Computed values

r2SCAN run on ScMgZrAl in No. 216 finished: imaginary part of the dielectric constant due to interband transitions at 3 eV = 14, imaginary part of the dielectric constant due to interband transitions at 5 eV = 3.4
r2SCAN with HSE06 band edges run on Ca(OH)Cl in No. 186, sulfur substituting for chlorine (S_Cl) (remark: further charges may be stable) finished: ZPL of the conduction-band-to-defect transition (initial charge state 0) = 4.25 eV
r2SCAN run on Gd2Rh2Pb in No. 65 finished: ΔEf = -0.73 eV atom⁻¹
PBEsol run on CaLa2In in No. 123, neutral antisite lanthanum on the indium sublattice (La_In), 32-site supercell, all Δμ = 0 relative to the elemental phases finished: E_f = 1.91 eV